{"formula": "CsPtF₄", "sg": "P4/mmm", "xc": "r2SCAN", "magnetic moment per atom [μB/atom]": 0.00}
{"formula": "Ra₂PdZrO₆", "sg": "Fm3̄m", "xc": "r2SCAN", "magnetic moment per atom [μB/atom]": 0.00}
{"formula": "In2TeS2", "sg": "Cmc21", "xc": "r²SCAN+rVV10", "magnetic moment per atom [μB/atom]": 0.00}
{"formula": "RbLiMnO₃", "sg": "Cmcm", "xc": "r²SCAN+U", "magnetic moment per atom [μB/atom]": 0.00}